DFT results

## N1 Ta1 W1 (P3m1)
r²SCAN results
lowest optical phonon frequency at Γ (imaginary shown as negative): 68.62 1/cm

## C1 Ru1 Zr2 (P6$_3$/mmc)
GGA-PBEsol results
lowest optical phonon frequency at Γ (imaginary shown as negative): 54.66 1/cm
ρ$_{ab}$ (phonon-limited, 300 K): 78.09 uOhm cm
c-axis electron-phonon resistivity at 300 K: 46.03 uOhm cm
dimensionless electron–phonon coupling λ$_{el}$-ph: 1.362
average distance an electron travels between collisions at 300 K: 2.087 nm

## Mo2 Ta1 (I4/mmm)
GGA-PBE results
lowest optical phonon frequency at Γ (imaginary shown as negative): 163.4 1/cm

## α-lithia, +2.4% equibiaxial strain in (110)
GGA-PBEsol results
lowest optical phonon frequency at Γ (imaginary shown as negative): 391.8 1/cm

## HgS (mercuric sulfide) (P6$_3$mc), +1.5% equibiaxial strain in (0001)
GGA-PBEsol results
lowest optical phonon frequency at Γ (imaginary shown as negative): 22.50 1/cm

## SrCaZr2O6 (Fm-3m)
GGA-PBEsol results
lowest optical phonon frequency at Γ (imaginary shown as negative): -216.0 1/cm

## Au1 In1 Pd1 Sn1 (P3m1)
r²SCAN results
lowest optical phonon frequency at Γ (imaginary shown as negative): 78.04 1/cm

## Cs2AgInCl6 double perovskite (Fm-3m)
GGA-PBEsol results
lowest optical phonon frequency at Γ (imaginary shown as negative): 35.80 1/cm

## Mo3 N4 Ta1 (P-6m2)
GGA-PBEsol results
lowest optical phonon frequency at Γ (imaginary shown as negative): 126.9 1/cm
ρ$_{ab}$ (phonon-limited, 300 K): 24.11 uOhm cm
c-axis electron-phonon resistivity at 300 K: 117.6 uOhm cm
dimensionless electron–phonon coupling λ$_{el}$-ph: 1.017
average distance an electron travels between collisions at 300 K: 3.411 nm

## TiTaCu2 (P-6m2)
SevenNet-0 (machine-learned potential) results
lowest optical phonon frequency at Γ (imaginary shown as negative): 65.49 1/cm

## rock-salt barium sulphide (Fm-3m), +1.6% equibiaxial strain in (001)
GGA-PBEsol results
lowest optical phonon frequency at Γ (imaginary shown as negative): 127.1 1/cm
mean κ$_{lat}$ (T = 300 K): 5.207 W/(m K)
κ$_{lat}$ ⊥ c at 300 K: 4.775 W/(m K)
c-axis lattice thermal conductivity at 300 K: 6.073 W/(m K)
directionally averaged lattice thermal conductivity at 300 K without isotope scattering: 5.229 W/(m K)

## Mo1 Ni1 (P4/mmm)
SevenNet-l3i5 (machine-learned potential) results
lowest optical phonon frequency at Γ (imaginary shown as negative): 137.5 1/cm

## Al1 B3 N4 (P3m1)
GGA-PBEsol results
lowest optical phonon frequency at Γ (imaginary shown as negative): 196.8 1/cm
mean κ$_{lat}$ (T = 300 K): 168.3 W/(m K)
κ$_{lat}$ ⊥ c at 300 K: 203.7 W/(m K)
c-axis lattice thermal conductivity at 300 K: 97.59 W/(m K)
directionally averaged lattice thermal conductivity at 300 K without isotope scattering: 189.1 W/(m K)

## Cu3Bi2 (P-3m1)
GGA-PBEsol results
lowest optical phonon frequency at Γ (imaginary shown as negative): 60.16 1/cm

## tetragonal rutile stannic oxide
AM05 results
lowest optical phonon frequency at Γ (imaginary shown as negative): 59.65 1/cm

## TaRuNiAl (P4mm)
MACE-MPA-0 (machine-learned potential) results
remark: doubtful: it relaxed to a cell whose proportions differ from the given one's by over 8%
lowest optical phonon frequency at Γ (imaginary shown as negative): 116.7 1/cm

## O2 Pb1 Sn1, isolated sheet, +1% in-plane biaxial strain
GGA-PBE results
lowest optical phonon frequency at Γ (imaginary shown as negative): 88.08 1/cm

## Al1 Mo1 Ti1 W1 (F-43m)
EAM (force field) results
lowest optical phonon frequency at Γ (imaginary shown as negative): 155.4 1/cm

## Ag1 Ba1 Mg1 N1 (F-43m)
PET-OMat-S (machine-learned potential) results
lowest optical phonon frequency at Γ (imaginary shown as negative): -147.6 1/cm

## NaCl-type lanthanum monosulfide, -1.6% equibiaxial strain in (001)
GGA-PBE results
lowest optical phonon frequency at Γ (imaginary shown as negative): 245.0 1/cm

## MgGeN2 (R-3m), +1% biaxial strain in the (0001) plane
GGA-PBEsol results
lowest optical phonon frequency at Γ (imaginary shown as negative): 206.9 1/cm
average ε$_∞$: 6.472
zero-frequency electronic refractive index (directional average): 2.544
birefringence (n$_e$ − n$_o$): -0.226

## Hg1 N2 Sr2 (I4/mmm)
GGA-PBEsol results
lowest optical phonon frequency at Γ (imaginary shown as negative): 86.55 1/cm
mean κ$_{lat}$ (T = 300 K): 6.660 W/(m K)
κ$_{lat}$ ⊥ c at 300 K: 5.396 W/(m K)
c-axis lattice thermal conductivity at 300 K: 9.188 W/(m K)
directionally averaged lattice thermal conductivity at 300 K without isotope scattering: 6.732 W/(m K)

## C1 Hf1 Mo1 (P3m1)
PET-OMat-S (machine-learned potential) results
lowest optical phonon frequency at Γ (imaginary shown as negative): 135.4 1/cm

## NaAuB2Te4 (I422)
PET-OMat-S (machine-learned potential) results
lowest optical phonon frequency at Γ (imaginary shown as negative): -52.78 1/cm

## CoNiAl2 (P4/mmm), at 16 GPa
LDA results
lowest optical phonon frequency at Γ (imaginary shown as negative): 217.0 1/cm

## rock-salt hafnium mononitride (Fm-3m), ε = +1.6% along [110], all other strain components zero
r²SCAN results
lowest optical phonon frequency at Γ (imaginary shown as negative): 468.4 1/cm

## Re2 W3 (R-3m)
GGA-PBEsol results
lowest optical phonon frequency at Γ (imaginary shown as negative): 113.1 1/cm
ρ$_{ab}$ (phonon-limited, 300 K): 13.88 uOhm cm
c-axis electron-phonon resistivity at 300 K: 15.62 uOhm cm
dimensionless electron–phonon coupling λ$_{el}$-ph: 0.791
average distance an electron travels between collisions at 300 K: 4.807 nm

## Ag1 Co2 W1 (P4/mmm)
GGA-PBEsol results
lowest optical phonon frequency at Γ (imaginary shown as negative): 63.63 1/cm

## O4 Si1 Sn1 (I-4), uniaxial strain ε = -3.6% along [001]
GGA-PBEsol results
lowest optical phonon frequency at Γ (imaginary shown as negative): 122.6 1/cm

## rock-salt aluminum nitride, +1.6% biaxial strain in (111), no Poisson relaxation
PET-MAD-S 1.6 (machine-learned potential) results
lowest optical phonon frequency at Γ (imaginary shown as negative): 399.3 1/cm

## fluorite-type PtGa2 (Fm-3m), +2.25% shear strain between [110] and [001]
GGA-PBEsol results
lowest optical phonon frequency at Γ (imaginary shown as negative): 165.1 1/cm
dimensionless electron–phonon coupling λ$_{el}$-ph: 0.662
average distance an electron travels between collisions at 300 K: 7.725 nm

## Ta1 W2 (I4/mmm)
GGA-PBE results
lowest optical phonon frequency at Γ (imaginary shown as negative): 159.3 1/cm